First-principles data

## tetragonal Sr2Ti2P2OF2 in I4/mmm
PBEsol results
volume of the conventional unit cell: 299.1 Å³
number of atoms in the cell: 18

## triclinic Ca2LaRuO6 in P-1
SevenNet-l3i5+D3(BJ) (machine-learned potential) results
remark: not the ground state; doubtful
conventional cell volume: 139.3 Å³
number of formula units Z: 1

## trigonal Pb3SSe2 in P-3m1
MACE-MPA-0 (machine-learned potential) results
volume of the unit cell (Z = 1): 175.4 Å³

## tetragonal Zr3Te2 in I4/mmm
r2SCAN+D4 results
conventional cell volume (10 atoms): 260.0 Å³

## orthorhombic Nb5In3 in Cmmm
PET-OMAD-S (machine-learned potential) results
conventional cell volume: 298.4 Å³
number of atoms in the cell: 16
volume per atom: 18.65 Å³

## cubic YFe5O8 in F-43m
r2SCAN results
volume of the unit cell (Z = 4): 636.7 Å³
volume per atom: 11.37 Å³

## YAl3N4 in P63mc
r2SCAN results
cell volume V: 194.1 Å³
number of formula units Z: 2

## hexagonal HfNbC2 in P-6m2
PBEsol results
unit cell volume: 48.13 Å³
number of atoms in the cell: 4
volume per atom: 12.03 Å³

## ScMoB2 in Amm2
r2SCAN results
volume of the conventional unit cell: 91.28 Å³
number of atoms in the cell: 8

## orthorhombic Sr2Pd2Ga in Fdd2
PBEsol results
volume of the unit cell (40 atoms): 941.4 Å³

## orthorhombic Ca3Ta2Nb4O12 in Pmc2_1
r2SCAN results
conventional cell volume (42 atoms): 530.0 Å³
volume per atom: 12.62 Å³

## tetragonal RuSn2 in I4/mcm
PET-OMat-S (machine-learned potential) results
volume of the conventional unit cell: 241.0 Å³
number of atoms in the cell: 12
volume per atom: 20.09 Å³

## trigonal NiAu2Sb6 in P-31m
r2SCAN+rVV10 results
volume of the conventional unit cell: 219.7 Å³
number of atoms in the cell: 9
volume per atom: 24.41 Å³

## monoclinic Ca3YV4O12 in Pm
r2SCAN results
unit cell volume (20 atoms): 215.8 Å³
volume per atom: 10.79 Å³

## Zr3TiO8 in Cm
PBEsol results
unit cell volume: 335.6 Å³
number of formula units Z: 2

## tetragonal TiWCu2 in P4mm
SevenNet-0 (machine-learned potential) results
remark: doubtful: it relaxed to a cell whose proportions differ from the given one's by over 8%
unit cell volume (Z = 1): 55.72 Å³